Calculated properties

At the PBE level, Cd2Hg2SeTe3 (No. 8) shows a cell volume of 559.5 Å³ and a number of formula units Z of 2.
At the r²SCAN level, Tl2TiS3 (No. 11) shows a cell volume (Z = 2) of 287.9 Å³.
At the r²SCAN level, Cs3NbF8 (No. 121) shows a cell volume of 464.2 Å³ and a number of formula units Z of 2.
At the PBE level, Ba3HfTi2O9 (No. 99) shows a cell volume (15 atoms) of 206.0 Å³.
At the r²SCAN level, CsSc2Zr2N5 (No. 11) shows a cell volume (Z = 2) of 310.4 Å³.
At the r²SCAN level, TiTaNbSi6 (No. 3) shows a cell volume of 128.9 Å³ and a number of formula units Z of 1.
At the HSE06 level, LaAgGa2 (R-3m) shows a cell volume (hexagonal axes, 12 atoms) of 273.5 Å³.
At the HSE06 level, RbY2F7 (Cmmm) shows a cell volume (Z = 2) of 348.6 Å³.
According to HSE06+D3, OsHBr2Cl4 (No. 12) has a cell volume (16 atoms) of 433.3 Å³.
According to optB88-vdW, RuRh4Al5 (No. 123) has a cell volume (10 atoms) of 135.7 Å³ and a volume per atom of 13.57 Å³.
At the r²SCAN level, Ga8P4As3Sb (No. 156) shows a cell volume of 354.3 Å³ and a number of atoms in the cell of 16.
According to PET-OMat-S (machine-learned potential), TaPd7 (No. 139) has a cell volume of 247.5 Å³ and a number of formula units Z of 2.
At the PET-OMat-S (machine-learned potential) level, Ti6NiZn (No. 200) shows a cell volume of 124.8 Å³ and a number of atoms in the cell of 8.
At the PET-OMat-S (machine-learned potential) level, Ru2CoNiAl4 (No. 166) shows a cell volume (hexagonal axes, Z = 3) of 304.4 Å³.
At the r2SCAN+rVV10 level, CBi2 (No. 3) shows a cell volume (Z = 24) of 1882 Å³ and a volume per atom of 26.14 Å³.
According to PBEsol, PtBiSe (No. 31) has a cell volume (Z = 2) of 139.8 Å³.
At the r2SCAN+rVV10 level, C4H4N2S2 (No. 14) shows a cell volume (Z = 4) of 578.9 Å³.
At the r²SCAN level, Al2IrO6 (No. 162) shows a cell volume (9 atoms) of 82.98 Å³ and a volume per atom of 9.220 Å³.
At the SevenNet-l3i5 (machine-learned potential) level, LiAg4Cl5 (I4/m) shows a cell volume of 428.1 Å³ and a number of formula units Z of 2.
According to r²SCAN, NbW3 (No. 123) has a cell volume (4 atoms) of 65.23 Å³.
According to r²SCAN, aluminum monophosphide (No. 184) has a cell volume of 606.5 Å³ and a number of atoms in the cell of 24.
At the r²SCAN level, Rb2BaOsO6 (No. 148) shows a cell volume (hexagonal axes) of 528.6 Å³, a number of formula units Z of 3 and a volume per atom of 17.62 Å³.
At the PET-OMAD-S (machine-learned potential) level, La2TiN2Te2 (I4/mmm) shows a cell volume (Z = 2) of 297.0 Å³.
At the r2SCAN+D3(BJ) level, SiGeCl4 (No. 31) shows a cell volume of 341.5 Å³ and a number of formula units Z of 2.
According to PBEsol, In3Bi3Se7S (R3m) has a cell volume (hexagonal axes, Z = 3) of 1239 Å³.
At the PET-OMAD-S (machine-learned potential) level, Tl2ZnI2Cl2 (No. 4) shows a cell volume of 460.8 Å³, a number of formula units Z of 2 and a volume per atom of 32.92 Å³.
At the r²SCAN level, Ni3H2Se (No. 129) shows a cell volume (Z = 2) of 123.8 Å³ and a volume per atom of 10.32 Å³.
According to PBE, delta-TaN (Fm-3m) has a cell volume (8 atoms) of 86.07 Å³ and a volume per atom of 10.76 Å³.
According to PBEsol, Mg2NbO3 (No. 12) has a cell volume (Z = 2) of 115.8 Å³.
At the PBE level, YIr2P2 (No. 139) shows a cell volume (Z = 2) of 158.4 Å³ and a volume per atom of 15.84 Å³.
At the r²SCAN level, MgNi3Si6 (No. 166) shows a cell volume (hexagonal axes, Z = 3) of 423.9 Å³ and a volume per atom of 14.13 Å³.
At the SevenNet-l3i5 (machine-learned potential) level, SnGe2Se2Te (No. 164) shows a cell volume of 155.8 Å³ and a number of formula units Z of 1.